First-principles data

orthorhombic Mn2InGa2 [Cmmm] by hybrid DFT (HSE06) (remark: not the ground state; doubtful: it relaxed to a cell whose proportions differ from the given one's by over 8%) -> formation energy per atom -0.03 eV per atom
orthorhombic BaIn2Se4 [Fddd], Se(In), Wyckoff site 32h, x = 0.09, y = 0.3, z = 0.25 by r2SCAN+rVV10 with HSE06 band edges (remark: further charges may be stable) -> (+3/+2) charge transition level above the VBM 0.14 eV, (+3/+2) charge transition level below the CBM 2.53 eV, (+2/+1) charge transition level above the VBM 0.15 eV, (+2/+1) charge transition level below the CBM 2.52 eV, (+1/0) charge transition level above the VBM 1.02 eV, (+1/0) charge transition level below the CBM 1.65 eV
monoclinic In7GaO12 [C2/c], oxygen vacancy hopping, ion charge: -2, path: the easiest by HSE06 on a learned potential's paths -> activation energy for migration 0.99 eV
CaFe2O4-type BaLa2O4, Va(O), on the 4c site with fractional coordinates (0.49, 0.25, 0.28) by hybrid DFT (HSE06) (remark: further charges may be stable) -> (+2/+1) charge transition level above the VBM 3.08 eV, (+2/+1) charge transition level below the CBM 1.47 eV, (+1/0) charge transition level above the VBM 4.28 eV, (+1/0) charge transition level below the CBM 0.27 eV
cubic Sc6Sn2C [Fm-3m], (110) surface plane, outermost layer a half layer of Sc, subsurface Sc2Sn2C by DFT (r2SCAN) -> Sc surface-atom displacement along the outward normal, referenced to the slab center -0.06 Å
cubic GeSe2 (germanium diselenide) [Pa-3] by r2SCAN+rVV10 -> bulk modulus 48 GPa
BaP8 [P-1], holes by HSE06 + spin-orbit coupling -> Seebeck coefficient S at T = 900 K and doping concentration 1e+18 cm⁻³ 669 uV/K, Seebeck coefficient S at T = 900 K and doping concentration 1e+19 cm⁻³ 472 uV/K, Seebeck coefficient S at T = 900 K and doping concentration 1e+20 cm⁻³ 275 uV/K, Seebeck coefficient S at T = 900 K and doping concentration 1e+21 cm⁻³ 85 uV/K
monoclinic CaVBr4 [C2/m] by r2SCAN+U+rVV10 -> ΔE_hull 23 meV/atom, density ρ 3.94 g cm⁻³